DFT results

orthorhombic La$_{3}$PtSe$_{2}$ (Immm)
functional: r2SCAN+rVV10
ε$_{2}$^inter(3 eV): 3.9
ε$_{2}$^inter(5 eV): 9.5

monoclinic Ti$_{2}$Ta$_{2}$C$_{3}$ (C2/m)
functional: r²SCAN
ε$_{2}$^inter(3 eV): 13
ε$_{2}$^inter(5 eV): 10

orthorhombic RhPdP (Pnma)
functional: r²SCAN
ε$_{2}$^inter(0.5 eV): 24
ε$_{2}$^inter(0.75 eV): 31
ε$_{2}$^inter(1 eV): 31
ε$_{2}$^inter(1.25 eV): 33
ε$_{2}$^inter(1.5 eV): 28
ε$_{2}$^inter(2 eV): 19

rhombohedral Ca$_{3}$Au$_{4}$In (R$\bar{3}$m)
functional: r²SCAN
ε$_{2}$^inter(0.5 eV): 77
ε$_{2}$^inter(0.75 eV): 45
ε$_{2}$^inter(1 eV): 39
ε$_{2}$^inter(1.25 eV): 34
ε$_{2}$^inter(1.5 eV): 28
ε$_{2}$^inter(2 eV): 13

orthorhombic La$_{4}$Sb$_{3}$As (Cmmm)
functional: r2SCAN+rVV10
ε$_{2}$^inter(0.5 eV): 7.2
ε$_{2}$^inter(0.75 eV): 12
ε$_{2}$^inter(1 eV): 11
ε$_{2}$^inter(1.25 eV): 11
ε$_{2}$^inter(1.5 eV): 11
ε$_{2}$^inter(2 eV): 8.4

tetragonal Co$_{3}$Ni$_{2}$ (P4/mmm)
functional: r²SCAN
ε$_{2}$^inter(3 eV): 16
ε$_{2}$^inter(5 eV): 4.0

tetragonal SrCu$_{2}$As$_{2}$ (I4/mmm)
functional: r²SCAN
ε$_{2}$^inter(0.5 eV): 8.8
ε$_{2}$^inter(0.75 eV): 16
ε$_{2}$^inter(1 eV): 23
ε$_{2}$^inter(1.25 eV): 33
ε$_{2}$^inter(1.5 eV): 18
ε$_{2}$^inter(2 eV): 7.9

Ta3Nb4Pd (Pmmm)
functional: r²SCAN
ε$_{2}$^inter(0.5 eV): 147
ε$_{2}$^inter(0.75 eV): 92
ε$_{2}$^inter(1 eV): 56
ε$_{2}$^inter(1.25 eV): 35
ε$_{2}$^inter(1.5 eV): 30
ε$_{2}$^inter(2 eV): 22

tetragonal Cu$_{4}$AgAu$_{3}$ (I4/mmm)
functional: r²SCAN
ε$_{2}$^inter(0.5 eV): 40
ε$_{2}$^inter(0.75 eV): 12
ε$_{2}$^inter(1 eV): 4.6
ε$_{2}$^inter(1.25 eV): 2.5
ε$_{2}$^inter(1.5 eV): 1.6
ε$_{2}$^inter(2 eV): 6.0

trigonal YbMn$_{2}$As$_{2}$ (P$\bar{3}$m1)
functional: r²SCAN
ε$_{2}$^inter(0.5 eV): 14
ε$_{2}$^inter(0.75 eV): 11
ε$_{2}$^inter(1 eV): 6.5
ε$_{2}$^inter(1.25 eV): 5.9
ε$_{2}$^inter(1.5 eV): 6.0
ε$_{2}$^inter(2 eV): 6.8

monoclinic La$_{6}$GeSi$_{2}$Br$_{3}$ (C2/m)
functional: r2SCAN+rVV10
ε$_{2}$^inter(0.5 eV): 3.4
ε$_{2}$^inter(0.75 eV): 6.5
ε$_{2}$^inter(1 eV): 4.8
ε$_{2}$^inter(1.25 eV): 5.1
ε$_{2}$^inter(1.5 eV): 6.2
ε$_{2}$^inter(2 eV): 6.7

LaSi3 (P63/mmc)
functional: r²SCAN
ε$_{2}$^inter(3 eV): 16
ε$_{2}$^inter(5 eV): 8.5

Sc2Rh3Ir3 (Pmmm)
functional: r²SCAN
ε$_{2}$^inter(3 eV): 15
ε$_{2}$^inter(5 eV): 10

hexagonal SrCaAs$_{2}$ (P$\bar{6}$2m)
functional: r2SCAN+rVV10
ε$_{2}$^inter(3 eV): 6.7
ε$_{2}$^inter(5 eV): 8.3

trigonal Ti$_{3}$NbAl$_{2}$ (P$\bar{3}$m1)
functional: r²SCAN
ε$_{2}$^inter(3 eV): 19
ε$_{2}$^inter(5 eV): 6.6

Ca2ScZn3 (Cmmm)
functional: r²SCAN
ε$_{2}$^inter(3 eV): 9.3
ε$_{2}$^inter(5 eV): 4.8

hexagonal CaAu$_{6}$Zn$_{6}$ (P6/mmm)
functional: r²SCAN
ε$_{2}$^inter(3 eV): 7.5
ε$_{2}$^inter(5 eV): 4.8

cubic HfTiMnIr (F$\bar{4}$3m)
functional: r²SCAN
ε$_{2}$^inter(0.5 eV): 31
ε$_{2}$^inter(0.75 eV): 18
ε$_{2}$^inter(1 eV): 19
ε$_{2}$^inter(1.25 eV): 23
ε$_{2}$^inter(1.5 eV): 26
ε$_{2}$^inter(2 eV): 31

hexagonal ZrPdAs (P$\bar{6}$2m)
functional: r²SCAN
ε$_{2}$^inter(3 eV): 15
ε$_{2}$^inter(5 eV): 8.7

InTa2S4 (Imm2)
functional: r²SCAN
ε$_{2}$^inter(0.5 eV): 2.7
ε$_{2}$^inter(0.75 eV): 5.0
ε$_{2}$^inter(1 eV): 5.1
ε$_{2}$^inter(1.25 eV): 4.4
ε$_{2}$^inter(1.5 eV): 4.1
ε$_{2}$^inter(2 eV): 4.8

tetragonal LaNi$_{2}$Si$_{2}$ (P4/nmm)
functional: r²SCAN
ε$_{2}$^inter(0.5 eV): 61
ε$_{2}$^inter(0.75 eV): 40
ε$_{2}$^inter(1 eV): 24
ε$_{2}$^inter(1.25 eV): 19
ε$_{2}$^inter(1.5 eV): 13
ε$_{2}$^inter(2 eV): 12

tetragonal Ti$_{2}$Fe$_{2}$Co$_{2}$InAl (P$\bar{4}$m2)
functional: r²SCAN
ε$_{2}$^inter(0.5 eV): 92
ε$_{2}$^inter(0.75 eV): 49
ε$_{2}$^inter(1 eV): 35
ε$_{2}$^inter(1.25 eV): 26
ε$_{2}$^inter(1.5 eV): 18
ε$_{2}$^inter(2 eV): 17

orthorhombic CaMg$_{5}$Ni$_{2}$ (Immm)
functional: r²SCAN
ε$_{2}$^inter(3 eV): 6.1
ε$_{2}$^inter(5 eV): 2.5

tetragonal SrRh$_{2}$Ga$_{2}$ (I4/mmm)
functional: r²SCAN
ε$_{2}$^inter(0.5 eV): 33
ε$_{2}$^inter(0.75 eV): 41
ε$_{2}$^inter(1 eV): 54
ε$_{2}$^inter(1.25 eV): 34
ε$_{2}$^inter(1.5 eV): 24
ε$_{2}$^inter(2 eV): 17

Li3PrBi2 (P-3m1)
functional: r²SCAN
ε$_{2}$^inter(3 eV): 14
ε$_{2}$^inter(5 eV): 9.0

orthorhombic Sr$_{4}$Pt$_{3}$Ga (Pmm2)
functional: r²SCAN
ε$_{2}$^inter(0.5 eV): 36
ε$_{2}$^inter(0.75 eV): 28
ε$_{2}$^inter(1 eV): 19
ε$_{2}$^inter(1.25 eV): 13
ε$_{2}$^inter(1.5 eV): 12
ε$_{2}$^inter(2 eV): 13

orthorhombic Na$_{2}$ZnSi (Cmcm)
functional: r²SCAN
ε$_{2}$^inter(3 eV): 16
ε$_{2}$^inter(5 eV): 4.8

La2Ag2Ga3 (C2/m)
functional: r²SCAN
ε$_{2}$^inter(0.5 eV): 62
ε$_{2}$^inter(0.75 eV): 44
ε$_{2}$^inter(1 eV): 40
ε$_{2}$^inter(1.25 eV): 33
ε$_{2}$^inter(1.5 eV): 24
ε$_{2}$^inter(2 eV): 22

tetragonal TiZn$_{2}$Si (P4/mmm)
functional: r²SCAN
ε$_{2}$^inter(0.5 eV): 22
ε$_{2}$^inter(0.75 eV): 21
ε$_{2}$^inter(1 eV): 15
ε$_{2}$^inter(1.25 eV): 13
ε$_{2}$^inter(1.5 eV): 15
ε$_{2}$^inter(2 eV): 19

tetragonal Sr$_{2}$Au$_{4}$InGe$_{3}$ (P$\bar{4}$m2)
functional: r²SCAN
ε$_{2}$^inter(3 eV): 11
ε$_{2}$^inter(5 eV): 6.2

hexagonal BaAu$_{2}$In (P6$_{3}$/mmc)
functional: r²SCAN
ε$_{2}$^inter(3 eV): 5.1
ε$_{2}$^inter(5 eV): 5.1

orthorhombic V$_{4}$WRu (Cmmm)
functional: r²SCAN
ε$_{2}$^inter(0.5 eV): 60
ε$_{2}$^inter(0.75 eV): 52
ε$_{2}$^inter(1 eV): 48
ε$_{2}$^inter(1.25 eV): 40
ε$_{2}$^inter(1.5 eV): 36
ε$_{2}$^inter(2 eV): 37